| compound | symmetry | system | theory | c-axis lattice thermal conductivity at 300 K from the Boltzmann transport equation with r2SCAN [W/mK] |
|---|---|---|---|---|
| SnGe3O8 | Cmmm, orthorhombic | temperature: 300 | DFT (r2SCAN) | 35.04 |
| Pt3SeS2 | P42/mmc | temperature: 300 | DFT (r2SCAN) | 32.64 |
| MgSnP2 | P-4m2, tetragonal | temperature: 300 | DFT (r2SCAN) | 22.54 |
| B2AsP | P-4m2, tetragonal | temperature: 300 | r²SCAN+rVV10 | 340.91 |
| Mg3As2 | I41/acd | temperature: 300 | r²SCAN+rVV10 | 2.80 |
| AgMg2GaTe4 | I-42m, tetragonal | temperature: 300, grain: 2 | r²SCAN+rVV10 | 2.46 |
| Ag2BeSnTe4 | I-4, tetragonal | temperature: 300 | DFT (r2SCAN) | 1.68 |